TiAlTlO4 (space group Imm2, no. 44) by r²SCAN => main component V_zz of the EFG tensor at Al -2.13 ×10²¹ V/m², Al-site field-gradient asymmetry parameter 0.42, abs(C_Q) for Al 7.54 MHz, highest pure quadrupole resonance frequency of aluminum 2.19 MHz, main component V_zz of the EFG tensor at Ti -1.67 ×10²¹ V/m², Ti-site field-gradient asymmetry parameter 0.77
GaIrBa (space group P4/nmm, no. 129) by r²SCAN+rVV10 => bandgap calculated with spin–orbit coupling (SOC) 0.00 eV
L11 CuPt (space group R-3m, no. 166), (11-20) in-plane biaxial strain of +4.5% by MEAM (force field) => lowest Γ-point phonon frequency excluding acoustic modes (imaginary reported as negative) 77.04 1/cm
CuAgIn (space group Pnma) by r²SCAN => d_NN(Cu–In) 2.65 Å, d_NN(Cu–Ag) 2.76 Å
Ba2RhPdIn6 (space group Immm), (101) surface, ending in half a plane of Pd over 2 In by r²SCAN => surface formation energy 0.70 J/m²
V2FeK3O8 (space group P-3m1, no. 164) by r²SCAN with spin–orbit coupling => total spin magnetisation (μ₀M_spin) 0.29 T
NaRbGeF6 (space group P312, no. 149) by r²SCAN shifted to the HSE06 gap => refractive index in the long-wavelength limit 1.34, ε_inf 1.80, 589 nm refractive index 1.35, long-wavelength birefringence 0.001, refractive-index anisotropy at 589 nm 0.001, Abbe number V_d 110
ferric chloride (FeCl3) (space group P312, no. 149) by r²SCAN+U+rVV10 => average Bader charge of Fe 1.68 e, average Bader charge of Cl -0.56 e
Na2Ni5O10 (space group P-1) by r²SCAN+U => energy offset ΔE to the next same-spin valence band 0.11 eV
SrGe7N10 (space group Pc) by r²SCAN => hull distance 35 meV atom⁻¹, cohesive energy of the solid 4.53 eV per atom, density 4.88 g cm⁻³
Hg2AsBr (110) surface (space group I-42d, no. 122) by r²SCAN+rVV10 => surface ionisation energy 5.25 eV
francisite-type BiCu3O8Se2Br by r²SCAN+U+rVV10 => depth of the other spin channel's band edge below the valence band maximum 0.04 eV, width of the fully spin-polarized energy window above the CBM 1.91 eV